Computed values

Q: What does r²SCAN give for Y$_4$Si$_2$O$_7$S$_3$ in I4$_1$/amd, #141?
A: The ΔE$_{hull}$ is 0.0 meV/atom, the cohesive energy (E$_{coh}$) is 6.58 eV/atom and the mass density is 4.43 g/cm3.
As measured, Y4Si2O7S3 (phase not stated) has a density of 4.451 g/cm³ (100 K, X-ray density).

Q: What does r2SCAN+rVV10 give for the Cu(001)/Pb-terminated PbTiO$_3$(100) (tetragonal perovskite type) interface (remark: this method failed a lab check: a work of adhesion's change between two substrates)?
A: The interfacial cleavage energy is 0.880 J/m2, the work of adhesion W$_{ad}$ (at most 2γ_metal) is 0.881 J/m2 and the θ$_c$ is 124 °.

Q: What does r²SCAN give for SnV$_4$C$_2$S in P$\bar{6}$m2, #187?
A: The C11 is 293 GPa, the C12 is 96.4 GPa, the C13 is 95.9 GPa, the C33 is 304 GPa and the C44 is 83.0 GPa.

Q: What does HSE give for the (100) surface of C24H18CuN2O8 in P-1 (ending in H (out of C2H2) over O, C, 2 H (out of CH2), half a plane of C, C (out of CH2), O, C2H (out of C2H2) and C2O, from the bulk band edges)?
A: The surface ionization potential is 6.2 eV.

Q: What does r²SCAN give for Ga$_4$Ru$_3$FeIn$_4$ in Imm2, #44?
A: The net spin moment is 0.1 μB per atom.

Task: estimate the r2SCAN+rVV10 result for Au(111) on NiSi$_2$(111).
Answer: work of separation (WoS) 2.25 J/m2, minimum distance across the interface d$_{min}$ 2.40 Å and Φ(Au) − Φ(NiSi$_2$) 0.66 eV

Q: What does r2SCAN + SOC give for Bi$_2$AuTi$_6$ in P$\bar{6}$2m, #189?
A: The m$_{orb}$(Au) for M ∥ [120] is 0.005 Bohr magnetons.

Task: estimate the r²SCAN result for a (101) slab of AlZn$_2$CuSe$_4$ in I$\bar{4}$2m, #121 (half a plane of Cu termination above Se).
Answer: theoretical surface band gap 1.47 eV

Q: What does r2SCAN+rVV10 give for TaTe$_2$(20$\bar{1}$) on MgAl$_2$O$_4$(111) (remark: this method failed a lab check: work of separation)?
A: The work of separation (WoS) is 0.929 J/m2.

Task: estimate the r²SCAN result for K$_2$CaTe$_2$O$_6$ in R$\bar{3}$m, #166.
Answer: principal EFG component V$_{zz}$ at the K site -0.96 ×10²¹ V/m², η of the EFG at K 0.00, magnitude of the K quadrupole coupling constant 1.41 MHz, frequency of the uppermost K NQR line 0.703 MHz, principal EFG component V$_{zz}$ at the Ca site -1.77 ×10²¹ V/m² and η of the EFG at Ca 0.00

Task: estimate the r²SCAN result for AgAuSe2 in C2/m.
Answer: C46 3.5 GPa

Task: estimate the r2SCAN+rVV10 result for NbTlSe$_2$ in P$\bar{6}$m2, #187.
Answer: atomic volume 25 Å³/atom

Q: What does r2SCAN+rVV10 give for neutral Ti on the Sr site in TiSrF$_5$ in C2/c, #15 (28-atom cell)?
A: The total spin magnetic moment of the cell is 6 Bohr magnetons and the largest atomic spin magnetic moment is 1.396 Bohr magnetons.

Q: What does PET-OMat-S (machine-learned potential) give for Lu$_2$GeTe in I$\bar{4}$2d, #122?
A: The stiffness matrix element C44 is 3.32 GPa and the isotropic Poisson ratio (VRH) is 0.457.

Q: What does r²SCAN give for Sc4Pt3Sn in R-3m?
A: The imaginary part of the dielectric constant due to interband transitions at 3 eV is 10 and the imaginary part of the dielectric constant due to interband transitions at 5 eV is 13.

Task: estimate the r²SCAN result for Sn$_3$AuPt$_4$Sr$_2$ in P$\bar{4}$m2, #115.
Answer: Pt 5d orbital occupancy per atom 9.2, barycentre of the filled part of the Pt 5d band referenced to the Fermi energy -3.23 eV, Au 5d orbital occupancy per atom 9.7, barycentre of the filled part of the Au 5d band referenced to the Fermi energy -4.30 eV, Sn 5s orbital occupancy per atom 1.5 and barycentre of the filled part of the Sn 5s band referenced to the Fermi energy -7.83 eV

Q: What does HSE12 give for TaScMg in P3m1, #156?
A: The stiffness matrix element C13 is 20.84 GPa, the stiffness matrix element C33 is 198.2 GPa, the stiffness matrix element C44 is 38.23 GPa, the isotropic Poisson ratio (VRH) is 0.289, the polycrystalline longitudinal sound velocity is 4.694 km s⁻¹ and the S-wave velocity of the polycrystalline material is 2.556 km s⁻¹.

Q: What does HSE give for Mg vacancy in Mg2HfO4 in C2/m (remark: further charges may be stable)?
A: The (+3/+2) defect level above the top of the valence band is 0.53 eV, the (+3/+2) defect level below the bottom of the conduction band is 4.96 eV, the (+2/−1) defect level above the top of the valence band is 1.18 eV, the (+2/−1) defect level below the bottom of the conduction band is 4.31 eV, the (−1/−2) defect level above the top of the valence band is 1.31 eV and the (−1/−2) defect level below the bottom of the conduction band is 4.17 eV.

Q: What does r²SCAN give for Tl$_4$K$_2$O$_7$ in P$\bar{3}$1m, #162?
A: The ΔE$_{hull}$ is 64 meV/atom, the cohesive energy (E$_{coh}$) is 3.27 eV/atom, the mass density is 7.67 g/cm3 and the formation energy E$_f$ calculated with spin–orbit coupling (SOC) is -0.941 eV/atom.

Q: What does r²SCAN give for VMg$_8$O$_9$ in P$\bar{3}$m1, #164?
A: The atomic volume is 9 Å³/atom.

Q: What does r²SCAN give for PdAgF$_3$ in P2$_1$/m, #11?
A: The C46 is 0.1 GPa.

Task: estimate the DD-RSH-CAM result for Ca-site Li in Sr$_6$CaZrB$_6$O$_{18}$ in R$\bar{3}$, #148.
Answer: (+2/+1) defect level above the top of the valence band 0.87 eV, (+2/+1) defect level below the bottom of the conduction band 7.41 eV, (+1/−1) defect level above the top of the valence band 2.54 eV and (+1/−1) defect level below the bottom of the conduction band 5.74 eV

Q: What does r²SCAN give for GaSn in Pmmn?
A: The abs. cross section per particle volume (small sphere in water, 400–700 nm) is 4.4 μm²/μm³ and the abs. cross section per particle volume (small sphere in water, 700–1350 nm) is 1.4 μm²/μm³.

Task: estimate the r²SCAN result for In$_6$Ba$_4$O$_{13}$ in Iba2, #45.
Answer: theoretical smallest direct gap 0.88 eV